Calculated properties

Within DFT (r2SCAN), Au4Ir3La8Rh [R-3m] is found to have a bandwidth of hyperbolic dispersion of 0.00 eV and an absorptive part ε2 of the interband dielectric function averaged from 800 to 2500 nm of 24.